{"compound": "ThNi5P2", "space_group": "Immm", "method": "the RPA on the bulk modulus (on r²SCAN's orbitals)", "B0 (RPA) [GPa]": 172}
{"compound": "hexagonal ThGaSi", "space_group": "#191", "method": "the RPA on the bulk modulus (on r²SCAN's orbitals)", "B0 (RPA) [GPa]": 106}